Calculated properties

Crystal & Space group & System & Theory & Remark & Result \\
\hline
CsCdSb & P4/nmm & on the lattice of CsCdAs & r²SCAN & - & lowest optical phonon at the zone centre (negative if imaginary) 33.38 cm⁻¹ \\
Fr$_2$RbZrOF$_5$ & I4mm & - & r²SCAN & - & mean electron effective mass 0.43 electron masses \\
ThB$_2$C & R$\bar{3}$m & - & r²SCAN & - & permittivity at 633 nm (ε1) 7.5; permittivity at 633 nm (ε2) 18 \\
CaSb$_2$SnO$_6$ & R3 & - & GGA-PBEsol & - & lowest optical phonon at the zone centre (negative if imaginary) 66.00 cm⁻¹; mean electronic relative permittivity 4.481; long-wavelength refractive index (mean over directions) 2.117; birefringence (extraordinary less ordinary index) -0.078 \\
RbYO$_2$ & R$\bar{3}$m & +3.38% shear strain between [11-20] and [1-100] & SevenNet-0 (machine-learned potential) & - & energy relative to the unstrained cell 3.433 meV/atom; shear stress 1.849 GPa \\
Mg$_3$Zn$_2$S$_3$Se$_2$ & R3m & at 2 GPa & GGA-PBEsol & - & lowest optical phonon at the zone centre (negative if imaginary) 30.23 cm⁻¹; mean electronic relative permittivity 5.261; long-wavelength refractive index (mean over directions) 2.294; birefringence (extraordinary less ordinary index) -0.078 \\
Mg3MoN3 & Cmcm & - & r²SCAN & - & mean electron effective mass 0.11 electron masses \\
Au3In2Bi2 & C2/m & - & r2SCAN+rVV10 & - & permittivity at 633 nm (ε1) -20; permittivity at 633 nm (ε2) 22 \\
Na2MgGeO4 & Pc & - & r²SCAN & without LO-TO splitting & highest zone-center phonon frequency 789 cm⁻¹ \\
FeGa3 & P42/mnm & +1.5% uniaxial strain along [100] & GLLB-SC & - & mean electron effective mass 1.11 electron masses \\
(001) SrSnS$_3$ surface & Pnma & S termination above Sn, from the bulk band edges & r²SCAN & - & surface ionization energy 7.02 eV \\
LaAgIn$_3$ & C2/m & - & r²SCAN & - & nearest neighbours (Ag–Ag) 2.81 Å; nearest neighbours (Ag–In) 2.83 Å; nearest neighbours (La–Ag) 3.29 Å \\
Rb$_2$Co$_3$AcF$_{12}$ & R$\bar{3}$ & - & r2SCAN+U & - & states at Fermi level with spin-orbit coupling 0.29 per eV per atom \\
Ba$_7$Rh(BO$_3$)$_6$ & R$\bar{3}$ & - & r²SCAN & - & site moments (Rh) 0.52 μB \\
ZrCu$_2$Ga & P6$_3$/mmc & - & WC & - & theoretical band gap 0.00 eV \\
hexagonal AuSn(10$\bar{1}$0) on a monoclinic SrNb$_2$O$_6$(101) substrate & - & - & r2SCAN+rVV10 with HSE06 band edges & this method failed a lab check: a barrier's change between two metals on one substrate & electron barrier 0.31 eV; hole barrier 4.20 eV \\